* CsBiP2S6 in Pc: r2SCAN+rVV10 unit cell volume 535.4 Å³, number of formula units Z 2
* HfTi2S3Se3 in Cm: BEEF-vdW unit cell volume (18 atoms) 427.3 Å³, volume per atom 23.74 Å³
* Ti4VMn6Co in R-3m: r²SCAN unit cell volume (hexagonal axes, 36 atoms) 515.2 Å³
* NaSn2 in Fd-3m: GGA-PBEsol unit cell volume (48 atoms) 1397 Å³, volume per atom 29.11 Å³
* Hf4MgC2As in P-6m2: r²SCAN unit cell volume (Z = 1) 136.2 Å³
* Ta3Au2 in I4/mmm: GGA-PBEsol (remark: doubtful: it relaxed to a cell whose proportions differ from the given one's by over 8%) unit cell volume 172.3 Å³, number of formula units Z 2
* ZnSiSb2 in I-42d: HSEsol unit cell volume 428.6 Å³, number of formula units Z 4
* Ga4PN3 in Cm: DFT-LDA unit cell volume 214.2 Å³, number of atoms in the cell 16, volume per atom 13.39 Å³
* zincblende MgS: r2SCANh unit cell volume 181.1 Å³, number of atoms in the cell 8
* GeSiO4 in I-4: r²SCAN unit cell volume 183.4 Å³, number of formula units Z 2, volume per atom 15.28 Å³
* Hf4Zr2TiCrN4 in Imm2: r²SCAN unit cell volume 350.9 Å³, number of atoms in the cell 24
* TcCCl7 in P-1: r2SCAN+rVV10 unit cell volume 426.2 Å³, number of atoms in the cell 18